r2SCAN+rVV10 predicts that monoclinic Rb4HgBr7 in C2/m has a nearest-neighbour Hg–Br distance of 2.51 Å, a nearest-neighbour spacing d(Br–Br) of 2.93 Å and a nearest-neighbour Rb–Br distance of 3.27 Å.
r2SCAN+rVV10 predicts that rhombohedral CsBiBe2Br8 in R-3 has a nearest-neighbour Be–Br distance of 2.09 Å, a nearest-neighbour Bi–Br distance of 2.88 Å and a nearest-neighbour Cs–Br distance of 3.81 Å.
r²SCAN gives orthorhombic Fe2Zn in Cmcm a real permittivity ε′ at 633 nm of -4.2 and an imaginary part of the relative permittivity at 633 nm of 18.
r2SCAN and PBEsol predicts that GdBi2O4Cl in P4/mmm has a low-frequency dielectric constant of 26.8.